## ScIr5Al4 (P4/mmm)
r²SCAN results
interband ε2 (0.5 eV): 59
interband ε2 (0.75 eV): 36
interband ε2 (1 eV): 20
interband ε2 (1.25 eV): 15
interband ε2 (1.5 eV): 16
interband ε2 (2 eV): 11

## Ca2Au3Al4Si (P-4m2)
r²SCAN results
interband ε2 (3 eV): 12
interband ε2 (5 eV): 5.0

## Ba2CaPt2 (P4/mbm)
r²SCAN results
interband ε2 (3 eV): 11
interband ε2 (5 eV): 5.5

## V8C3N2 (C2/m)
r²SCAN results
interband ε2 (0.5 eV): 90
interband ε2 (0.75 eV): 44
interband ε2 (1 eV): 34
interband ε2 (1.25 eV): 32
interband ε2 (1.5 eV): 30
interband ε2 (2 eV): 27

## La2CuZn (P4/mmm)
r²SCAN results
interband ε2 (0.5 eV): 57
interband ε2 (0.75 eV): 34
interband ε2 (1 eV): 25
interband ε2 (1.25 eV): 24
interband ε2 (1.5 eV): 23
interband ε2 (2 eV): 20

## LaCu2Ga (R-3m)
r²SCAN results
interband ε2 (3 eV): 7.5
interband ε2 (5 eV): 6.4

## ordered Ba0.5Ca0.5MgAu2 (R-3m)
r²SCAN results
interband ε2 (0.5 eV): 67
interband ε2 (0.75 eV): 38
interband ε2 (1 eV): 19
interband ε2 (1.25 eV): 16
interband ε2 (1.5 eV): 13
interband ε2 (2 eV): 9.8

## Nb3Mo3B4 (Amm2)
r²SCAN results
interband ε2 (3 eV): 21
interband ε2 (5 eV): 14

## Sr2Ir3Ge (R-3m)
r²SCAN results
interband ε2 (3 eV): 8.0
interband ε2 (5 eV): 6.1

## Y3Rh4In (P4/mmm)
r²SCAN results
interband ε2 (0.5 eV): 62
interband ε2 (0.75 eV): 46
interband ε2 (1 eV): 40
interband ε2 (1.25 eV): 25
interband ε2 (1.5 eV): 19
interband ε2 (2 eV): 13

## Ta3V8Al (R3m)
r²SCAN results
interband ε2 (3 eV): 21
interband ε2 (5 eV): 13

## Ti3Ni12Sb (P4/mmm)
r²SCAN results
interband ε2 (0.5 eV): 22
interband ε2 (0.75 eV): 55
interband ε2 (1 eV): 38
interband ε2 (1.25 eV): 47
interband ε2 (1.5 eV): 55
interband ε2 (2 eV): 37

## VMn2Al3 (P4mm)
r²SCAN results
interband ε2 (3 eV): 18
interband ε2 (5 eV): 11

## NbVWMo3 (P21/m)
r²SCAN results
interband ε2 (0.5 eV): 67
interband ε2 (0.75 eV): 40
interband ε2 (1 eV): 38
interband ε2 (1.25 eV): 38
interband ε2 (1.5 eV): 33
interband ε2 (2 eV): 27

## Ba8RhAu2Ga (Cmmm)
r²SCAN results
interband ε2 (0.5 eV): 28
interband ε2 (0.75 eV): 28
interband ε2 (1 eV): 24
interband ε2 (1.25 eV): 22
interband ε2 (1.5 eV): 19
interband ε2 (2 eV): 9.8

## Sc3Ni2Al4 (P-6)
r²SCAN results
interband ε2 (0.5 eV): 21
interband ε2 (0.75 eV): 28
interband ε2 (1 eV): 41
interband ε2 (1.25 eV): 41
interband ε2 (1.5 eV): 30
interband ε2 (2 eV): 23

## Pd3PtBi4 (Cm)
r²SCAN results
interband ε2 (3 eV): 14
interband ε2 (5 eV): 7.9

## ordered LaPt2In0.5Ga1.5 (P-4m2)
r²SCAN results
interband ε2 (0.5 eV): 85
interband ε2 (0.75 eV): 58
interband ε2 (1 eV): 37
interband ε2 (1.25 eV): 17
interband ε2 (1.5 eV): 15
interband ε2 (2 eV): 13

## Y2ScZr3N6 (C2/m)
r²SCAN results
interband ε2 (0.5 eV): 13
interband ε2 (0.75 eV): 4.5
interband ε2 (1 eV): 2.9
interband ε2 (1.25 eV): 1.8
interband ε2 (1.5 eV): 1.2
interband ε2 (2 eV): 0.52

## Ta6Ni16Si7 (Fm-3m)
r²SCAN results
interband ε2 (0.5 eV): 90
interband ε2 (0.75 eV): 65
interband ε2 (1 eV): 37
interband ε2 (1.25 eV): 28
interband ε2 (1.5 eV): 20
interband ε2 (2 eV): 29

## NiCuZnAl (F-43m)
r²SCAN results
interband ε2 (3 eV): 18
interband ε2 (5 eV): 11

## CaLaMg2Ni (P4/mmm)
r²SCAN results
interband ε2 (3 eV): 9.7
interband ε2 (5 eV): 4.9

## VW7 (R-3m)
r²SCAN results
interband ε2 (0.5 eV): 20
interband ε2 (0.75 eV): 25
interband ε2 (1 eV): 30
interband ε2 (1.25 eV): 31
interband ε2 (1.5 eV): 30
interband ε2 (2 eV): 25

## Li4RhIn (P21/m)
r²SCAN results
interband ε2 (0.5 eV): 46
interband ε2 (0.75 eV): 31
interband ε2 (1 eV): 35
interband ε2 (1.25 eV): 26
interband ε2 (1.5 eV): 21
interband ε2 (2 eV): 13

## Ti2SbN (P63/mmc)
r²SCAN results
interband ε2 (3 eV): 11
interband ε2 (5 eV): 11

## Ag4Zn8Ge (Pmm2)
r²SCAN results
interband ε2 (0.5 eV): 118
interband ε2 (0.75 eV): 53
interband ε2 (1 eV): 46
interband ε2 (1.25 eV): 35
interband ε2 (1.5 eV): 26
interband ε2 (2 eV): 19

## LaRhAsO (P4/nmm)
r²SCAN results
interband ε2 (0.5 eV): 7.9
interband ε2 (0.75 eV): 8.0
interband ε2 (1 eV): 7.8
interband ε2 (1.25 eV): 3.2
interband ε2 (1.5 eV): 2.4
interband ε2 (2 eV): 6.7

## ZrRhSn (P-62c)
r²SCAN results
interband ε2 (0.5 eV): 20
interband ε2 (0.75 eV): 16
interband ε2 (1 eV): 29
interband ε2 (1.25 eV): 24
interband ε2 (1.5 eV): 23
interband ε2 (2 eV): 24

## CaRhIn4 (Cmcm)
r²SCAN results
interband ε2 (0.5 eV): 117
interband ε2 (0.75 eV): 51
interband ε2 (1 eV): 37
interband ε2 (1.25 eV): 30
interband ε2 (1.5 eV): 24
interband ε2 (2 eV): 18

## SrMg3Au2 (P6/mmm)
r²SCAN results
interband ε2 (0.5 eV): 95
interband ε2 (0.75 eV): 75
interband ε2 (1 eV): 49
interband ε2 (1.25 eV): 26
interband ε2 (1.5 eV): 17
interband ε2 (2 eV): 9.1

## Zr4CoBi2 (I4/mcm)
r²SCAN results
interband ε2 (3 eV): 14
interband ε2 (5 eV): 12

## Sc6As2PTe3 (C2/m)
r²SCAN results
interband ε2 (3 eV): 9.0
interband ε2 (5 eV): 9.2